formula & space group & method & formation energy [eV per atom] \\
\hline
InGa2Cl7 & Pna21 & r2SCAN+rVV10 & -1.35 \\